DFT results

## Ca3As4 (space group #43)
r2SCAN+rVV10 results
Cv (T = 50 K): 54.6 J/(mol K)
Cv (T = 100 K): 117.6 J/(mol K)
Cv (T = 200 K): 156.8 J/(mol K)
Cv (T = 298 K): 165.9 J/(mol K)
Cv (T = 600 K): 172.2 J/(mol K)
Cv (T = 1000 K): 173.6 J/(mol K)

## Pt2Pd2Ni (space group #139)
r2SCAN results
hull distance: 0.0 meV atom⁻¹
atomization energy per atom: 4.94 eV atom⁻¹
total density of states (TDOS) at E_F: 0.83 per eV per atom
unrenormalised electronic heat capacity coefficient: 9.75 mJ/(mol K²)
mass per unit volume: 15.38 g/cc
formation energy with SOC: -0.089 eV atom⁻¹

## Fe4Hf2ScSi4 (space group #12)
r2SCAN results
hull distance: 30 meV atom⁻¹
atomization energy per atom: 5.52 eV atom⁻¹
total density of states (TDOS) at E_F: 0.21 per eV per atom
unrenormalised electronic heat capacity coefficient: 5.5 mJ/(mol K²)
mass per unit volume: 7.63 g/cc
formation energy with SOC: -0.603 eV atom⁻¹

## Mg2Ni2RuZn5 (space group P4/mbm)
r2SCAN results
hull distance: 52 meV atom⁻¹
atomization energy per atom: 2.83 eV atom⁻¹
total density of states (TDOS) at E_F: 0.29 per eV per atom
unrenormalised electronic heat capacity coefficient: 6.7 mJ/(mol K²)
mass per unit volume: 7.00 g/cc